compound & symmetry & case & theory & result \\
\hline
tetragonal Ge$_2$Ir$_2$La & P4/nmm & (001) face, terminated by a half-occupied layer of La over Ir and, on the other side, terminated by a half-occupied layer of La over Ge & r2SCAN & mean specific surface energy 1.56 J/m2; average of the principal surface stresses (mean of both faces, tension positive) 1.5 N/m \\
BaMg2PtAg & I4mm & (101) surface, ending in half a plane of Ba over Mg & r2SCAN & mean specific surface energy 0.81 J/m2; average of the principal surface stresses (mean of both faces, tension positive) 0.6 N/m \\
tetragonal CGa$_2$Mn$_6$ & P4/mmm & (101) face, terminated by MnGa over 2 Mn and, on the other side, terminated by Mn$_2$C over MnGa & r2SCAN & mean specific surface energy 1.89 J/m2; average of the principal surface stresses (mean of both faces, tension positive) 0.9 N/m \\
orthorhombic La$_3$O$_4$Se$_3$Sr & Amm2 & (013) face, terminated by 2 O over Se and, on the other side, terminated by 2 O over 2 Se & r2SCAN & mean specific surface energy 0.59 J/m2; average of the principal surface stresses (mean of both faces, tension positive) 0.9 N/m \\
monoclinic BaBi$_2$ & P2$_1$/m & (001) face, terminated by a half-occupied layer of Ba over Bi & r2SCAN+rVV10 & mean specific surface energy 0.69 J/m2; average of the principal surface stresses (mean of both faces, tension positive) 0.1 N/m \\
orthorhombic In$_4$Pd$_2$Y$_5$ & Pbam & (010) face, terminated by In over Y and, on the other side, terminated by Y over In and Y & r2SCAN & mean specific surface energy 1.23 J/m2; average of the principal surface stresses (mean of both faces, tension positive) 0.9 N/m \\
delta-Pd2Al3 & P-3m1 & (10-10) surface, ending in Al over PdAl and, on the other side, ending in PdAl over PdAl & r2SCAN & mean specific surface energy 1.57 J/m2; average of the principal surface stresses (mean of both faces, tension positive) 0.4 N/m \\
trigonal BaNbO$_6$V & P3 & (10$\bar{1}$0) face, terminated by a half-occupied layer of BaO$_2$ over Nb and, on the other side, terminated by a half-occupied layer of BaO$_2$ over V & r2SCAN & mean specific surface energy 0.59 J/m2; energy of the lowest unoccupied surface state below the CBM 0.24 eV; average of the principal surface stresses (mean of both faces, tension positive) -0.6 N/m \\
Fe3CoSi4 & R3 & (10-11) surface, ending in CoSi over Si and, on the other side, ending in FeSi over Si & r2SCAN & mean specific surface energy 2.13 J/m2; average of the principal surface stresses (mean of both faces, tension positive) 2.1 N/m \\
monoclinic Ba$_{14}$Cu$_2$In$_4$N$_7$ & P2/m & (010) face, terminated by 2 Ba (out of Ba$_7$CuN$_2$) over 2 In and, on the other side, terminated by Ba$_5$CuN$_2$ (out of Ba$_7$CuN$_2$) over Ba$_9$CuN$_6$, Ba$_7$CuN$_2$, 2 In, Ba$_5$CuIn$_4$N$_4$, 2 In, Ba$_7$CuN$_2$, Ba$_9$CuN$_6$, Ba$_7$CuN$_2$ and 2 In & r2SCAN+rVV10 & mean specific surface energy 0.68 J/m2; average of the principal surface stresses (mean of both faces, tension positive) 0.3 N/m \\
Ca2Pd3Ge & R-3m & (01-12) surface, ending in Ca over 2 Pd and, on the other side, ending in PdGe over Ca & r2SCAN & mean specific surface energy 1.06 J/m2; average of the principal surface stresses (mean of both faces, tension positive) 1.7 N/m \\
MgFeIr4Ga2 & P4/mmm & (100) surface, ending in FeIr2Ga over MgIr2Ga and, on the other side, ending in MgIr2Ga over FeIr2Ga & r2SCAN & mean specific surface energy 2.10 J/m2; average of the principal surface stresses (mean of both faces, tension positive) 3.9 N/m \\
InCu$_4$Tb(1 0 0) & F-43m & Tb termination above 2 Cu and, on the other side, 2 Cu termination above In & r2SCAN & mean specific surface energy 1.62 J/m2; average of the principal surface stresses (mean of both faces, tension positive) 2.4 N/m \\
Ti2W5 & R-3m & (0001) surface, ending in W over W and W and, on the other side, ending in Ti over W & r2SCAN & mean specific surface energy 3.29 J/m2; average of the principal surface stresses (mean of both faces, tension positive) 2.1 N/m \\
monoclinic F$_4$InV & C2/c & (111) face, terminated by F over F, F, F and In$_2$V$_2$ & r2SCAN+U & mean specific surface energy 0.43 J/m2; average of the principal surface stresses (mean of both faces, tension positive) 0.0 N/m \\
hexagonal Nb$_3$S$_6$V & P6$_3$22 & (10$\bar{1}$0) face, terminated by Nb$_2$S$_4$ over Nb$_2$VS$_4$ and, on the other side, terminated by Nb$_2$VS$_4$ over Nb$_2$VS$_4$ & r2SCAN & mean specific surface energy 1.66 J/m2; average of the principal surface stresses (mean of both faces, tension positive) 0.0 N/m \\
rhombohedral O$_6$RhSr$_4$ & R$\bar{3}$c & (02$\bar{2}$1) face, terminated by O over Sr$_2$O (out of Sr$_2$O$_2$) and O and, on the other side, terminated by O (out of Sr$_2$O$_2$) over O and Sr$_2$Rh & r2SCAN & mean specific surface energy 1.19 J/m2; average of the principal surface stresses (mean of both faces, tension positive) 0.5 N/m \\
orthorhombic Al$_4$La$_2$Pt$_3$Si$_2$ & Cmmm & (010) face, terminated by a half-occupied layer of La over Si and, on the other side, terminated by a half-occupied layer of La over Pt & r2SCAN & mean specific surface energy 1.55 J/m2; average of the principal surface stresses (mean of both faces, tension positive) 1.0 N/m \\
orthorhombic Nd$_3$O$_7$Re & Cmcm & (110) face, terminated by O over O and Nd and, on the other side, terminated by 2 O over O & r2SCAN & mean specific surface energy 1.08 J/m2; average of the principal surface stresses (mean of both faces, tension positive) 0.2 N/m \\
TiTa3B4 & Pmm2 & (001) surface, ending in Ti over B and, on the other side, ending in Ta over B, B, Ta and Ta & r2SCAN & mean specific surface energy 3.38 J/m2; average of the principal surface stresses (mean of both faces, tension positive) 4.5 N/m \\
hexagonal CuGeSc & P$\bar{6}$2m & (10$\bar{1}$0) face, terminated by a half-occupied layer of Cu over Ge and, on the other side, terminated by a half-occupied layer of Cu over CuGeSc & r2SCAN & mean specific surface energy 1.76 J/m2; average of the principal surface stresses (mean of both faces, tension positive) 0.8 N/m \\
double perovskite La$_2$O$_6$RhZn & - & (001) face, terminated by La$_2$O$_2$ over 2 O and, on the other side, terminated by 2 O over ZnRh & r2SCAN & mean specific surface energy 1.41 J/m2; average of the principal surface stresses (mean of both faces, tension positive) 1.4 N/m \\
Y3Pd3InAl2 & Amm2 & (010) surface, ending in Pd over Y and, on the other side, ending in Al over YPdIn & r2SCAN & mean specific surface energy 1.37 J/m2; average of the principal surface stresses (mean of both faces, tension positive) 0.5 N/m \\
η-carbide CCo$_2$Mo$_4$ & - & (100) face, terminated by Mo$_2$C$_2$ over 2 Co and, on the other side, terminated by 2 Co over Mo & r2SCAN & mean specific surface energy 3.18 J/m2; average of the principal surface stresses (mean of both faces, tension positive) 2.3 N/m \\
stannite CoCu$_2$Se$_4$Sn & - & (112) face, terminated by 0.5 Se (out of 3 Se) over Cu$_2$CoSn and, on the other side, terminated by 2.5 Se (out of 3 Se) over Se & r2SCAN & mean specific surface energy 0.55 J/m2; average of the principal surface stresses (mean of both faces, tension positive) 0.4 N/m \\
Y5AlTe4 & I4/m & (100) surface, ending in half a plane of YTe over YAl and, on the other side, ending in half a plane of YTe over Te & r2SCAN+rVV10 & mean specific surface energy 0.90 J/m2; average of the principal surface stresses (mean of both faces, tension positive) 0.9 N/m \\
cubic S$_2$Zn & Pa$\bar{3}$ & (110) face, terminated by S2Zn (out of Zn2S2) over S and, on the other side, terminated by S over Zn (out of Zn2S2) and S & r2SCAN & mean specific surface energy 0.49 J/m2; average of the principal surface stresses (mean of both faces, tension positive) 0.8 N/m \\
LaPt4In & F-43m & (111) surface, ending in 3 Pt over In and, on the other side, ending in La over Pt & r2SCAN & mean specific surface energy 1.30 J/m2; average of the principal surface stresses (mean of both faces, tension positive) 1.9 N/m \\
WMo2Al & Ama2 & (011) surface, ending in Mo2Al over W and, on the other side, ending in Mo over WMoAl & r2SCAN & mean specific surface energy 2.98 J/m2; average of the principal surface stresses (mean of both faces, tension positive) 2.6 N/m \\
CuAu-I In$_{0.5}$Al$_{0.5}$As & - & (100) face, terminated by InAs over AlAs and, on the other side, terminated by AlAs over InAs & r2SCAN+rVV10 & mean specific surface energy 0.82 J/m2; energy of the lowest unoccupied surface state below the CBM 0.18 eV; average of the principal surface stresses (mean of both faces, tension positive) 0.6 N/m \\
tetragonal Bi$_2$La$_4$Sn & I$\bar{4}$2d & (101) face, terminated by a half-occupied layer of Bi over La and Bi & r2SCAN+rVV10 & mean specific surface energy 0.96 J/m2; average of the principal surface stresses (mean of both faces, tension positive) 0.4 N/m \\
half-Heusler MnNiSb & F$\bar{4}$3m & (111) face, terminated by Sb over Ni and, on the other side, terminated by Mn over Ni & r2SCAN & mean specific surface energy 1.38 J/m2; average of the principal surface stresses (mean of both faces, tension positive) 0.0 N/m \\